{"formula": "BaAg2AuBr8", "sg": "No. 2", "xc": "r2SCAN+rVV10", "nearest-neighbour Au–Br distance [Å]": 2.44, "nearest-neighbour Ag–Br distance [Å]": 2.60, "nearest-neighbour Ba–Br distance [Å]": 3.35}
{"formula": "CaLa3Al2", "sg": "No. 26", "xc": "r²SCAN", "nearest-neighbour La–Al distance [Å]": 3.15, "nearest-neighbour Ca–Al distance [Å]": 3.43}
{"formula": "Ba2CaNpO6", "sg": "No. 14", "xc": "r²SCAN", "nearest-neighbour Np–O distance [Å]": 2.07, "nearest-neighbour Ca–O distance [Å]": 2.32, "nearest-neighbour Ba–O distance [Å]": 2.70}
{"formula": "YFeRuB2", "sg": "No. 119", "xc": "r²SCAN", "nearest-neighbour Fe–B distance [Å]": 2.14, "nearest-neighbour Ru–B distance [Å]": 2.14, "nearest-neighbour Y–B distance [Å]": 2.90}
{"formula": "VNiPt3", "sg": "No. 15", "xc": "r²SCAN", "nearest-neighbour V–Pt distance [Å]": 2.63, "nearest-neighbour Ni–Pt distance [Å]": 2.65}
{"formula": "Hf3As2", "sg": "No. 62", "xc": "r²SCAN", "nearest-neighbour Hf–As distance [Å]": 2.67}
{"formula": "MgTi4SnC2", "sg": "No. 187", "xc": "r²SCAN", "nearest-neighbour Ti–C distance [Å]": 2.12, "nearest-neighbour Ti–Sn distance [Å]": 2.96, "minimum Mg–Mg interatomic distance [Å]": 3.13}
{"formula": "SrHgZnF6", "sg": "P-31c", "xc": "r²SCAN", "nearest-neighbour Zn–F distance [Å]": 2.03, "nearest-neighbour Hg–F distance [Å]": 2.30, "nearest-neighbour Sr–F distance [Å]": 2.44}
{"formula": "ScTiZn6", "sg": "P-6m2", "xc": "r²SCAN", "minimum Zn–Zn interatomic distance [Å]": 2.68, "nearest-neighbour Ti–Zn distance [Å]": 2.73, "nearest-neighbour Sc–Zn distance [Å]": 2.76}
{"formula": "Fr2CoCrS4", "sg": "No. 70", "xc": "r2SCAN+rVV10", "nearest-neighbour Cr–S distance [Å]": 2.18, "nearest-neighbour Co–S distance [Å]": 2.23, "nearest-neighbour Fr–S distance [Å]": 3.57}
{"formula": "BaYbCo4O7", "sg": "No. 33", "xc": "r2SCAN+U", "nearest-neighbour Co–O distance [Å]": 1.85, "nearest-neighbour Yb–O distance [Å]": 2.18, "nearest-neighbour Ba–O distance [Å]": 2.78}
{"formula": "K2IrCl6", "sg": "Fm-3m", "xc": "r2SCAN+rVV10", "nearest-neighbour Ir–Cl distance [Å]": 2.32, "nearest-neighbour K–Cl distance [Å]": 3.40}
{"formula": "FeIn3Ti2O10", "sg": "P21", "xc": "r2SCAN+U", "nearest-neighbour Ti–O distance [Å]": 1.84, "nearest-neighbour Fe–O distance [Å]": 1.91, "nearest-neighbour In–O distance [Å]": 2.14}
{"formula": "Na2MnPuSe4", "sg": "No. 10", "xc": "r²SCAN", "nearest-neighbour Mn–Se distance [Å]": 2.76, "nearest-neighbour Pu–Se distance [Å]": 2.80, "nearest-neighbour Na–Se distance [Å]": 2.98}
{"formula": "C20H18Br4Cl2I2N2O2", "sg": "No. 2", "xc": "r2SCAN+rVV10", "nearest-neighbour H–I distance [Å]": 2.87}
{"formula": "Hf2Co6B", "sg": "No. 225", "xc": "r²SCAN", "nearest-neighbour Co–B distance [Å]": 1.95, "nearest-neighbour Hf–Co distance [Å]": 2.65}
{"formula": "LaCeGeSi", "sg": "No. 38", "xc": "r²SCAN", "minimum Si–Si interatomic distance [Å]": 2.46, "minimum Ge–Ge interatomic distance [Å]": 2.59, "nearest-neighbour Ce–Si distance [Å]": 3.08, "nearest-neighbour La–Ge distance [Å]": 3.13, "nearest-neighbour Ce–Ge distance [Å]": 3.14, "nearest-neighbour La–Si distance [Å]": 3.17}
{"formula": "BaMnAl4", "sg": "Pmma", "xc": "r²SCAN", "nearest-neighbour Mn–Al distance [Å]": 2.45, "nearest-neighbour Ba–Mn distance [Å]": 3.35}
{"formula": "In5Se", "sg": "No. 12", "xc": "r²SCAN", "nearest-neighbour In–Se distance [Å]": 2.90, "minimum In–In interatomic distance [Å]": 3.03}
{"formula": "Na2TlBiSe4", "sg": "No. 10", "xc": "r2SCAN+rVV10", "nearest-neighbour Tl–Se distance [Å]": 2.86, "nearest-neighbour Bi–Se distance [Å]": 2.93, "nearest-neighbour Na–Se distance [Å]": 2.97}
{"formula": "C12H10Hg", "sg": "No. 14", "xc": "r2SCAN+rVV10", "nearest-neighbour C–H distance [Å]": 1.08, "minimum C–C interatomic distance [Å]": 1.39, "nearest-neighbour Hg–C distance [Å]": 2.09}
{"formula": "TlPdF3", "sg": "No. 221", "xc": "r²SCAN", "nearest-neighbour Pd–F distance [Å]": 2.15, "nearest-neighbour Tl–F distance [Å]": 3.04}
{"formula": "C7H5NO5Pb", "sg": "P21/c", "xc": "r2SCAN+rVV10", "nearest-neighbour H–O distance [Å]": 0.98, "nearest-neighbour H–C distance [Å]": 1.08, "nearest-neighbour C–O distance [Å]": 1.25, "nearest-neighbour N–C distance [Å]": 1.33, "minimum C–C interatomic distance [Å]": 1.38, "nearest-neighbour Pb–O distance [Å]": 2.45}
{"formula": "CsRb2CuCl5", "sg": "Ibam", "xc": "r2SCAN+rVV10", "nearest-neighbour Cu–Cl distance [Å]": 2.24, "nearest-neighbour Rb–Cl distance [Å]": 3.19, "nearest-neighbour Cs–Cl distance [Å]": 3.59}
{"formula": "tristrontium diantimonide (Sr3Sb2)", "sg": "No. 164", "xc": "r2SCAN+rVV10", "nearest-neighbour Sr–Sb distance [Å]": 3.29}
{"formula": "Cs2NaScBi2", "sg": "No. 72", "xc": "r2SCAN+rVV10", "nearest-neighbour Sc–Bi distance [Å]": 2.95, "nearest-neighbour Na–Bi distance [Å]": 3.25, "nearest-neighbour Cs–Na distance [Å]": 3.97}
{"formula": "Cs3ThU3Se8", "sg": "No. 166", "xc": "r2SCAN+rVV10", "nearest-neighbour Th–Se distance [Å]": 2.93, "nearest-neighbour U–Se distance [Å]": 2.95, "nearest-neighbour Cs–Se distance [Å]": 3.61}
{"formula": "Y-124 (Ba2YCu4O8)", "sg": "No. 65", "xc": "r²SCAN", "nearest-neighbour Cu–O distance [Å]": 1.82, "nearest-neighbour Y–O distance [Å]": 2.40, "nearest-neighbour Ba–O distance [Å]": 2.74}
{"formula": "Mg3ZnGa3Ge2", "sg": "P-62m", "xc": "r²SCAN", "nearest-neighbour Ga–Ge distance [Å]": 2.61, "nearest-neighbour Zn–Ga distance [Å]": 2.64, "nearest-neighbour Mg–Zn distance [Å]": 2.79}
{"formula": "La2Al3Ge2", "sg": "No. 12", "xc": "r²SCAN", "minimum Ge–Ge interatomic distance [Å]": 2.62, "nearest-neighbour Al–Ge distance [Å]": 2.75, "nearest-neighbour La–Ge distance [Å]": 3.05}
{"formula": "C12H16Br4CuN2", "sg": "No. 2", "xc": "r2SCAN+rVV10", "nearest-neighbour N–H distance [Å]": 1.02, "nearest-neighbour H–C distance [Å]": 1.08, "minimum C–C interatomic distance [Å]": 1.37, "nearest-neighbour Cu–Br distance [Å]": 2.35}
{"formula": "HgBF4", "sg": "C2/m", "xc": "r2SCAN+rVV10", "nearest-neighbour B–F distance [Å]": 1.38, "nearest-neighbour Hg–F distance [Å]": 2.27}